According to r2SCAN+rVV10, CsBiZn2Cl8 [R-3] has an atomic volume of 27.4 Å3/atom.
At the r2SCAN level, Ta2Ga [I4/mcm] shows an elastic shear modulus of 132 GPa, a modulus of elasticity of 325 GPa, a Poisson coefficient of 0.23, a crystallographic density Dx of 14.3 g/cm^3, a bulk modulus B of 204 GPa and a universal anisotropy of 0.20.
At the HSE06 level, Al2GeTe [I-42d] shows a calculated electronic band gap of 1.61 eV.
According to r2SCAN, Sr2CuF8 [P-1] has a mean atoms-in-molecules (AIM) basin volume for Sr of 16.3 Å^3, a mean atoms-in-molecules (AIM) basin volume for Cu of 8.8 Å^3 and a mean atoms-in-molecules (AIM) basin volume for F of 13.6 Å^3.
According to r2SCAN, calcium carbodiimide (CaCN2) [Pnma] has an elastic shear modulus of 27.0 GPa, a modulus of elasticity of 71.3 GPa, a Poisson coefficient of 0.32, a crystallographic density Dx of 2.37 g/cm^3, a bulk modulus B of 65.0 GPa and a universal anisotropy of 0.31. In the lab, CaCN2 (hexagonal, R-3m) shows a density of 2.29 g/cm³ (298 K).
At the r2SCAN level, a SrPdTeO6(11-20) slab [P312] (half a plane of O termination above half a plane of O and O) shows a perpendicular relaxation of the outermost oxygen atoms away from the slab's central plane of -0.32 angstrom.
At the r2SCAN+rVV10 level, scandium monotelluride (10-10) covered by diplatinum silicide (101) shows an ideal work of separation (W_sep) of 1.27 J/m², a d_min (film–substrate) of 2.52 angstrom and a ΔΦ (Pt2Si relative to ScTe) of 1.46 eV.
According to r2SCAN+rVV10, BaSn2As2 [R-3m] has a 5p orbital population per Ba atom (occupied states) of 6.0, a band center ε_5p − EF of occupied Ba states of -14.26 eV, a 5s orbital population per Sn atom (occupied states) of 1.6, a band center ε_5s − EF of occupied Sn states of -7.00 eV, a 5p orbital population per Sn atom (occupied states) of 2.2 and a 4s orbital population per As atom (occupied states) of 1.7.
According to Meep, on r2SCAN+U with the gap of HSE06, V4O7F5 [P1] has a wire-grid polarization extinction ratio (PER) at 365 nm of 4.5 dB and a wire grid polariser transmission at 365 nm of 83 %.
At the HSE06 + SOC level, electrons in Ba3Se2S [P-3m1] shows an absolute Seebeck coefficient S(T = 600 K) at doping level N = 1e+18 cm⁻³ of -586 μV/K, an absolute Seebeck coefficient S(T = 600 K) at doping level N = 1e+19 cm⁻³ of -389 μV/K, an absolute Seebeck coefficient S(T = 600 K) at doping level N = 1e+20 cm⁻³ of -199 μV/K and an absolute Seebeck coefficient S(T = 600 K) at doping level N = 1e+21 cm⁻³ of -62 μV/K.
At the r2SCAN level, La4SnGeO [Cmcm] shows a Drude plasma frequency of 2.00 eV, a Fermi velocity vF (rms) of 2.41 ×10⁵ m/s, a ρ·λ of 33.2 ×10⁻¹⁶ Ω m², a minimum plasma frequency of 1.69 eV, a maximum plasma energy ħω_p of 2.21 eV and a resistivity scaling figure of merit ρλ for the best axis of 27.3 ×10⁻¹⁶ Ω m².
According to r2SCAN, W3Cr [Fm-3m] has a minimum optical phonon frequency ω_min at the Γ point (imaginary modes negative) of 175.9 1/cm.
At the r2SCAN level, InAlWO6 [P-31c] shows an abs(CQ) for O of 2.52 MHz and a highest O NQR frequency of 0.703 MHz.
At the PBEsol level, Nb2CoNi3Si4 [C222] shows a heat of formation of -0.64 eV atom⁻¹.
According to r2SCAN+rVV10, a Ga3Se2S(20-1) slab [C2/m] has a surface ionization potential of 5.93 eV.
According to r2SCAN, scandium polonide (ScPo) [Fm-3m] has a bulk elastic modulus of 55 GPa.
At the r2SCAN level, LaRh2Al3 [P6/mmm] shows a 3p orbital population per Al atom (occupied states) of 2.1 and a band center ε_3p − EF of occupied Al states of -3.43 eV.
According to r2SCAN+rVV10 with HSE06 band edges, the distrontium silicide (001)/arsenic telluride (100) heterointerface has a valence band step from As2Te3 to Sr2Si of 0.400 eV and a conduction band step from As2Te3 to Sr2Si of 0.526 eV.
According to r2SCAN, Ti4N3 [C2/m] has a 3d orbital population per Ti atom (occupied states) of 2.6, a band center ε_3d − EF of occupied Ti states of -2.99 eV, a 2p orbital population per N atom (occupied states) of 4.1 and a band center ε_2p − EF of occupied N states of -5.42 eV.
According to LDA, BiTeS [C2/m] (ε = +3.6% along [010], all other strain components zero) has an applied uniaxial stress (σ > 0 for tension) of 2.034 GPa.
According to r2SCAN, Mg8Ir2Ag [C2/m] has a bandgap calculated with spin–orbit coupling (SOC) of 0.00 eV.
According to HSE06, BaPr2ZnS5 [I4/mcm] (remark: 4f levels left out) has a calculated lowest direct bandgap of 2.10 eV.
According to r2SCAN, NiCo2TiO6 [R3] (remark: without LO-TO splitting) has a highest phonon wavenumber at q = 0 (without LO–TO splitting) of 660 1/cm.
According to r2SCAN, BiPoO4 [Cc] has an atomic volume of 14.8 Å3/atom.